Simulation summary

Crystal & System & Method & Computed direct gap E_g,dir [eV] \\
\hline
2H delafossite AlCuO2 & under uniaxial strain of -4.5% in the [1-100] direction & DD-RSH-CAM & 4.928 \\